compound, space group, experiment, theory, result
Sr₂HfSnO₆, P2₁/c, -, r2SCAN, "hole mass in the heaviest direction 3.34 mₑ; holes' distance to the next band at their edge 0.00 eV; electrons' least distance to the next band, among the states near their edge 1.35 eV; holes' least distance to the next band, among the states near their edge 0.00 eV; distance from the electrons' edge to the other spin's 0.00 eV; distance from the holes' edge to the other spin's 0.00 eV"
macedonite (lead titanium oxide), -, -, "a calculation of effective masses (r2SCAN on HSE06's structure, without spin-orbit coupling)", "hole mass in the heaviest direction 1.04 mₑ; holes' distance to the next band at their edge 2.45 eV; electrons' least distance to the next band, among the states near their edge 0.88 eV; holes' least distance to the next band, among the states near their edge 2.17 eV"
BaAu₂S₂, I4₁/amd, -, r2SCAN+rVV10, "hole mass in the heaviest direction 2.60 mₑ; holes' distance to the next band at their edge 0.00 eV; electrons' least distance to the next band, among the states near their edge 0.00 eV; holes' least distance to the next band, among the states near their edge 0.00 eV"
NiHfS₂Br₂, R3̄m, -, r2SCAN+rVV10, "hole mass in the heaviest direction 31.41 mₑ; holes' distance to the next band at their edge 0.00 eV; electrons' least distance to the next band, among the states near their edge 0.51 eV; holes' least distance to the next band, among the states near their edge 0.00 eV"
BeGa₂O₄, I4̄2d, -, r2SCAN, "hole mass in the heaviest direction 4.91 mₑ; holes' distance to the next band at their edge 0.05 eV; electrons' least distance to the next band, among the states near their edge 2.93 eV; holes' least distance to the next band, among the states near their edge 0.00 eV"
barium manganese arsenide, I4/mmm, -, r2SCAN+rVV10, "hole mass in the heaviest direction 1.88 mₑ; holes' distance to the next band at their edge 0.21 eV; electrons' least distance to the next band, among the states near their edge 0.05 eV; holes' least distance to the next band, among the states near their edge 0.11 eV; distance from the electrons' edge to the other spin's 0.00 eV; distance from the holes' edge to the other spin's 0.00 eV"
KMg₂Zn₂P₃, R3̄m, -, PBEsol, "hole mass in the heaviest direction 4.01 mₑ; density-of-states mass of the holes 1.15 mₑ; holes' distance to the next band at their edge 0.00 eV; holes' least distance to the next band, among the states near their edge 0.00 eV; complexity factor of the electrons 2.8"
tin(II) selenide, P2₁/m, "SnSe (orthorhombic, Pnma): hole mass 0.15 m_e (density-of-states)", r2SCAN, "hole mass in the heaviest direction 1.15 mₑ; holes' distance to the next band at their edge 0.65 eV; electrons' least distance to the next band, among the states near their edge 0.26 eV; holes' least distance to the next band, among the states near their edge 0.35 eV; hole mass in the lightest direction within the layers in r2SCAN 0.07 mₑ; ratio of the heaviest to the lightest hole mass within the layers in r2SCAN 15.2"
Zr2Ni2GaSb, P-4m2, -, r2SCAN+rVV10, "hole mass in the heaviest direction 0.53 mₑ; density-of-states mass of the holes 0.32 mₑ; holes' distance to the next band at their edge 0.90 eV; holes' least distance to the next band, among the states near their edge 0.80 eV; contrast between the electrons' and the holes' directions 30.3; mean mass of the heavier carrier 0.70 mₑ"
Ba₂PI, R3̄m, -, r2SCAN+rVV10, "hole mass in the heaviest direction 11.2 mₑ; holes' distance to the next band at their edge 0.04 eV; electrons' least distance to the next band, among the states near their edge 1.86 eV; holes' least distance to the next band, among the states near their edge 0.00 eV; limited density-of-states mass of the electrons 1.12 mₑ"
chalcopyrite silver aluminum diselenide, -, -, r2SCAN, "hole mass in the heaviest direction 1.45 mₑ; density-of-states mass of the holes 1.68 mₑ; holes' distance to the next band at their edge 0.27 eV; holes' least distance to the next band, among the states near their edge 0.20 eV"
Na₃HSe, Pm3̄m, -, r2SCAN, "hole mass in the heaviest direction 1.19 mₑ; holes' distance to the next band at their edge 1.64 eV; electrons' least distance to the next band, among the states near their edge 2.68 eV; holes' least distance to the next band, among the states near their edge 0.54 eV; complexity factor of the holes 8.9"